V3AuN in Pm-3m, double counting: fixed, kelvin: 600 / PBEsol+DMFT at 600 K with a fixed double counting, paramagnetic / DMFT gap in the paramagnetic phase: 0.0 eV / DMFT quasiparticle mass enhancement m*/m_b: 1.6 / coefficient of the T-linear electronic heat capacity per formula unit in DMFT: 27.8 mJ/(mol K²) / largest PM-state long-lived site magnetic moment along one axis calculated with DMFT: 0.6 μ_B / highest DMFT-calculated instantaneous local moment along the quantization axis: 1.97 μ_B